{"formula": "K₂InBiO", "sg": "P2₁/m", "xc": "r2SCAN+rVV10", "energy above hull (E_hull) [meV per atom]": 70, "cohesive energy (E_coh) [eV atom⁻¹]": 2.95, "ρ [g/cm3]": 4.69, "formation energy with SOC [eV atom⁻¹]": -0.970}
{"formula": "CuScOS", "sg": "P4/nmm", "xc": "r²SCAN", "energy above hull (E_hull) [meV per atom]": 82, "cohesive energy (E_coh) [eV atom⁻¹]": 5.52, "ρ [g/cm3]": 4.79}
{"formula": "magnesium metagermanate ilmenite", "case": "-1% [0001] uniaxial strain", "xc": "r2SCAN+rVV10", "direction-averaged hole mass mh (harmonic mean) [m0]": 2.091}
{"formula": "MnZr₂S₄", "sg": "Fd3̄m", "xc": "r²SCAN", "largest site-resolved magnetic moment [μ_B]": 4.00, "μ_0M_s [T]": 0.32, "absolute DOS spin polarization at EF [%]": 16, "min(E_non-FM) − EFM [meV per magnetic atom]": 15}
{"formula": "CaZnSi2N4", "sg": "I-4", "xc": "r²SCAN", "root-mean-square displacement of Ca along one axis at 0 K [Å]": 0.048, "root-mean-square displacement of Zn along one axis at 0 K [Å]": 0.043, "root-mean-square displacement of Si along one axis at 0 K [Å]": 0.039, "root-mean-square displacement of N along one axis at 0 K [Å]": 0.052}
{"formula": "Pd₃Zn₂In", "sg": "P4/mmm", "xc": "HSE06", "density of states within about 0.2 eV of the Fermi energy [states/eV per atom]": 0.254}
{"formula": "LaTiSe₃", "sg": "Pnma", "xc": "HSE06", "computed lowest direct bandgap [eV]": 1.11}
{"formula": "C₃H₆N₂S", "sg": "P2₁/c", "case": "under 1 GPa", "xc": "r2SCAN+D3(BJ)", "remark": "doubtful: two programs disagree under rVV10", "volumetric strain [%]": -5.699}
{"formula": "Ge in place of Si at the interface of NiSi(100) on Si(111)", "case": "1.3×10¹⁴ per cm²", "xc": "HSE06", "remark": "an idealized interface; the same calculation in r2SCAN failed its lab check", "ΦBn [eV]": 0.45, "Schottky barrier height to p-type material, φBp [eV]": 0.70}
{"formula": "MnSb₂Se₄", "sg": "C2/m", "xc": "r2SCAN+rVV10", "formation energy per atom [eV atom⁻¹]": -0.5}
{"formula": "Cu₂ZrP₂", "sg": "P3̄m1", "xc": "PET-OMAD-S (machine-learned potential)", "frequency of the lowest Γ-point optical mode (negative values denote imaginary frequencies) [cm^-1]": 101.0}
{"formula": "C₁₄H₉ClN₂", "sg": "P2₁", "xc": "r2SCAN+rVV10", "⟨V_Bader⟩(C) [Å^3]": 10.0, "⟨V_Bader⟩(H) [Å^3]": 6.5, "⟨V_Bader⟩(N) [Å^3]": 15.3, "⟨V_Bader⟩(Cl) [Å^3]": 29.3}